Crystal & Space group & Theory & Volume of the conventional unit cell (Z = 1) [Å³] \\
\hline
CoPt3GeSi3 & Pm & DFT (PBE) & 117.9 \\